Simulation summary

[GFN1-xTB (tight binding)] In₂Al₂P₃As [P4̄m2], uniaxial strain ∥ [110]: +1.5%: volume per atom = 24.1 A^3/atom
[r2SCAN with HSE06 band edges] ZnGa₃ON₃ [P1], Si(Ga), 1a site (0.16, 0.83, 0.75), in equilibrium with the host's decomposition products (remark: further charges may be stable): formation energy with the Fermi level at midgap = -0.12 eV
[r2SCAN+SOC] CaPtF₆ [R3̄], n-type carriers (remark: The electrons are so heavy that they may hop rather than move in bands, which the calculation assumes): thermopower at 300 K for a doping level of 1e+18 cm⁻³ = -808 uV/K, thermopower at 300 K for a doping level of 1e+19 cm⁻³ = -609 uV/K, thermopower at 300 K for a doping level of 1e+20 cm⁻³ = -411 uV/K, thermopower at 300 K for a doping level of 1e+21 cm⁻³ = -218 uV/K
[DFT (PBEsol)] KAsSeO₆ [P312]: εs = 8.0
[DFT (r2SCAN)] SrPd₂GeSi [P4/nmm]: mean Bader charge on strontium atoms = 1.40 e, mean Bader charge on palladium atoms = -0.82 e, mean Bader charge on germanium atoms = -0.03 e, mean Bader charge on silicon atoms = 0.27 e
[r2SCAN+rVV10] InAlSb₂ [P4̄m2]: elastic modulus c11 = 93.0 GPa, elastic modulus c12 = 23.0 GPa, elastic modulus c13 = 39.5 GPa, elastic modulus c33 = 74.9 GPa, elastic modulus c44 = 34.6 GPa, elastic modulus c66 = 18.3 GPa
[DFT (r2SCAN)] AgSO₄(100) [I4̄], 11.7 Å thick film: mean nearest-neighbor separation = 1.596 Å, geometric slab thickness excluding atomic radii = 10.56 Å, smallest interatomic separation = 1.477 Å
[r2SCAN+rVV10 and r2SCAN] Cd₂Sn₂SbP₃ [C2]: longitudinal piezoelectric e constant maximised over direction = 0.06 C m⁻², longitudinal piezoelectric d constant maximised over direction = 1.1 pC/N, highest shear-mode piezoelectric charge coefficient = 2.5 pC/N, magnitude of the hydrostatic piezoelectric strain constant = 0.2 pC/N, longitudinal g_max = 8.0 mV m/N, max. thickness-mode k² = 0.0 %